DFT results

When Y2Ni3IrGa4 (P-4m2) is calculated with r2SCAN, the electric field gradient V_zz at Y is 1.47 ×10²¹ V/m² and the EFG asymmetry parameter η at the Y site is 0.87.
When a largely disordered PbZr electrode on a-Al₂O₃ is calculated with r2SCAN with HSE06 band edges (remark: a learned potential made the glass; doubtful), the p-SBH is 4.847 eV.
We ran r2SCAN on ordered ZrTa₀.₅Nb₀.₅Ge (No. 71) and found that its resistivity at 300 K with current parallel to a is 15 μΩ cm, its b-axis resistivity at 300 K is 15 μΩ cm and its resistivity parallel to c at 300 K is 27 μΩ cm.
When Wᵢ in GaN is calculated with r2SCAN with HSE06 band edges (remark: further charges may be stable), the number of unpaired electrons in the +5 charge state is 1, the number of unpaired electrons in the +4 charge state is 0.00, the number of unpaired electrons in the +3 charge state is 1, the number of unpaired electrons in the +1 charge state is 1 and the number of unpaired electrons in the 0 charge state is 0.00.
We ran r2SCAN+U shifted to the HSE06 gap on Ca₃NiTiO₆ (No. 167) and found that its index of refraction at 589 nm for light polarized perpendicular to the c-axis is 2.03 and its refractive index along the c axis at 589 nm is 2.12.
When ScPd₅Sb (No. 123) is calculated with r2SCAN, the rigidity modulus is 55.1 GPa, the Young's modulus (Y) is 147 GPa, the Poisson ratio is 0.33, the theoretical density is 9.67 g/cc, the bulk modulus −V(∂P/∂V) is 148 GPa and the A^U is 0.63.
We ran r2SCAN+rVV10 with HSE06 band edges on V_Hf in HfS₂ (No. 166) (in the growth environment that most promotes this defect) (remark: further charges may be stable) and found that its defect formation energy ΔH_D,q (q = +2, E_F = E_V) is 2.46 eV, its defect formation energy ΔH_D,q (q = +1, E_F = E_V) is 3.13 eV, its defect formation energy ΔH_D,q (q = 0, E_F = E_V) is 3.36 eV, its defect formation energy ΔH_D,q (q = -2, E_F = E_V) is 5.45 eV and its defect formation energy ΔH_D,q (q = -4, E_F = E_V) is 8.18 eV.
When a bilayer with tungsten ditelluride on top of molybdenum ditelluride is calculated with r2SCAN+rVV10, the interlayer binding energy per unit area is 17.11 meV/Å^2, the interlayer spacing is 3.897 Å and the interface dipole (ID) is -0.048 eV.
We ran r2SCAN on BaMg(SO₄)₂ (No. 148) (absolute temperature 600 K) and found that its median heat-carrier MFP is 5.9 nm, its median group speed of heat-conducting phonon modes is 2.5 km/s and its median lifetime of the phonons responsible for heat conduction is 2.2 ps.
When K₂TeF₆ (No. 159) is calculated with r2SCAN shifted to the HSE06 gap, the direct optical absorption onset E_onset at 1 μm⁻¹ is 6.04 eV, the computed excess of the optical onset over the energy gap is 0.02 eV, the direct optical absorption onset E_onset at 10 μm⁻¹ is 6.25 eV, the direct absorption coefficient at 589 nm is 0.00 per μm and the η_max of an ideal 0.5 μm thick solar cell (direct transitions only) is 0.0 %.
We ran r2SCAN on K2Sc2TiS6 (C2/m) and found that its electron DOS effective mass is 3.6 m₀, its N_c at 300 K is 1.7e+20 cm⁻³, its gap to the next-higher conduction band is 0.07 eV, its m_h is 0.63 m₀, its m_dh* is 1.5 m₀ and its hole effective density of states (Nv) at 300 K is 4.7e+19 cm⁻³.
We ran EAM (force field) on MgTi₅ (No. 187) and found that its atomic volume is 18.6 Å³/atom.
When V3GaC (Cmcm) is calculated with r2SCAN, the theoretical density is 6.49 g/cc, the ΔE vs. competing phases is 15 meV per atom, the cohesive energy per atom is 5.38 eV/atom and the N(E_F) is 0.54 per eV per atom.
We ran r2SCAN+D3(BJ) on MgHfAs₂ (11-20) (No. 166) (7.6 Å thick) and found that its surface energy per unit area is 1.30 J m⁻².
When Cu3Sn (P63/mmc) is calculated with HSE06 (remark: doubtful: it includes the strain energy of another functional's geometry), the formation energy from the elements is -0.05 eV/atom. Measurements on Cu3Sn (ε) find a formation enthalpy of -30 kJ/mol.
We ran r2SCAN on Sc₅Ru₄Pb (No. 123) and found that its electric field gradient V_zz at Pb is -20.9 ×10²¹ V/m² and its EFG asymmetry parameter η at the Pb site is 0.00.
When ordered AlAs₀.₂₅Sb₀.₇₅ (No. 121) is calculated with MACE-MPA-0 (machine-learned potential), the lowest ω_opt(Γ) (< 0 if imaginary) is 72.12 cm^-1.
We ran PBEsol on ordered KNa₀.₅Li₀.₅ZnO₂ (No. 8) and found that its lowest ω_opt(Γ) (< 0 if imaginary) is 71.98 cm^-1, its relative permittivity ε_r (electronic contribution, averaged over directions) is 3.503 and its static refractive index n(0) averaged over directions is 1.871.
When ordered Sr₀.₅Ca₀.₅CuSi (No. 164) is calculated with r2SCAN, the hyperbolic window width is 0.44 eV and the avg. Im ε_inter for λ from 800 to 2500 nm is 16.
When β-BeI₂ is calculated with r2SCAN+rVV10, the average on-site IFC (Be) is 96 N/m and the average on-site IFC (I) is 79 N/m.
When Co2ZnC (R3m) is calculated with r2SCAN, the interband ε_2 at 3 eV is 12 and the interband ε_2 at 5 eV is 14.
When SrAlGeH (P3m1) is calculated with r2SCAN, the directionally averaged hole effective mass (harmonic mean) is 5.504 m₀.
We ran r2SCAN on RuSe₂ (No. 58) and found that its electric field gradient V_zz at Ru is 4.62 ×10²¹ V/m², its EFG asymmetry parameter η at the Ru site is 0.97, its Ru NQCC (absolute value) is 51.3 MHz, its Ru NQR frequency ν_NQR (highest line) is 13.6 MHz, its electric field gradient V_zz at Se is 28.2 ×10²¹ V/m² and its EFG asymmetry parameter η at the Se site is 0.27.
We ran HISS on CaMgCu (No. 14) and found that its DOS within ~0.4 eV of E_F is 0.455 states/eV per atom.